Calculations on In4GeAs3 in I-42m, tetragonal (spin-orbit: if heavy) with phonons alone in r2SCAN, at 300 K yield a phonon-limited electrical resistivity at 300 K (r2SCAN, including any spin-orbit correction) of 49.96 micro-ohm cm and a r2SCAN electron mean free path at 300 K, including any spin-orbit correction of 6.0 nm.